First-principles data

NiAs-type PtSn | WC | volume of the conventional unit cell 80.46 Å³ | number of formula units Z 2 | volume per atom 20.12 Å³